An ultrathin sheet of Sr2CaI6 (C2/m) (layer count 1) was studied in vdW-DF2, where its cleavage energy equals 0.19 J/m².
Li7Nb8O24 (P1) was studied in r²SCAN, where its energy above hull equals 42 meV/atom, its cohesive energy equals 6.08 eV/atom and its density equals 4.58 g/cm³.
AlTe (R-3m) was studied in r2SCAN+rVV10, where its hole mass (in the ab plane) equals 1.3 m_e and its hole mass (along c) equals 0.17 m_e.
Within AM05, ordered Hg0.5Zn0.5Te (P-4m2) (remark: doubtful: the gap is so narrow that the bands may be crossed or inverted) is found to have a theoretical band gap of 0.03 eV.